Within HSE06, orthorhombic Ti<sub>2</sub>W<sub>10</sub>Al<sub>3</sub>Cu (space group #42) is found to have a volume of the conventional unit cell (Z = 4) of 973.5 Å³.
trigonal KTlTiF<sub>6</sub> (space group #156) was studied in PBE, where its cell volume V (9 atoms) equals 148.7 Å³ and its volume per atom equals 16.52 Å³.